KNiGaF₆ (P312), 120° spin-spiral state by GGA-PBEsol → magnetic moment per atom 0.00 Bohr magnetons per atom
CaNpCl₆ (R3̄) by r2SCAN+rVV10 → magnetic moment per atom 0.38 Bohr magnetons per atom
Na2PuO2Cl4 (C2/m) by r2SCAN meta-GGA → magnetic moment per atom 0.22 Bohr magnetons per atom
cubic perovskite rubidium magnesium fluoride (Pm3̄m) by rev-vdW-DF2 → magnetic moment per atom 0.00 Bohr magnetons per atom
Mn₂PtPdNi₄ (Pmm2) by r2SCAN meta-GGA → magnetic moment per atom 1.36 Bohr magnetons per atom
RbAmS₄ (P4/nbm) by r2SCAN+rVV10 → magnetic moment per atom 1.00 Bohr magnetons per atom
ordered Cd₀.₂Zn₀.₈Se (I4̄m2) by HSE06+D3 → magnetic moment per atom 0.00 Bohr magnetons per atom
lanthanum ferrite (R3̄c), parallel spins by WC → magnetic moment per atom 0.65 Bohr magnetons per atom [experiment: LaFeO3 (orthorhombic perovskite, Pnma): saturation moment per atom 0.0088 μB (single crystal, in a saturating field, weak ferromagnetic moment of canted antiferromagnet)]